First-principles data

| Compound | Space group | Functional | Result |
|---|---|---|---|
| monoclinic C<sub>7</sub>H<sub>5</sub>CuN<sub>6</sub>S | P2<sub>1</sub>/c | r2SCAN+rVV10 | energy above hull 270 meV/atom; cohesive energy 4.99 eV/atom; density 2.04 g/cm³ |
| orthorhombic Al<sub>2</sub>O<sub>6</sub>Se | Pnnm | DFT-r2SCAN | energy above hull 38 meV/atom; cohesive energy 5.05 eV/atom; density 4.49 g/cm³ |
| monoclinic Cl<sub>8</sub>Ga<sub>2</sub>Pt | C2/m | r2SCAN+rVV10 | energy above hull 19 meV/atom; cohesive energy 3.20 eV/atom; density 3.52 g/cm³; formation energy with spin-orbit coupling -1.137 eV/atom |
| monoclinic Fr<sub>5</sub>H<sub>6</sub>Rb | C2/m | r2SCAN+rVV10 | energy above hull 5 meV/atom; density 5.26 g/cm³; formation energy with spin-orbit coupling -0.235 eV/atom |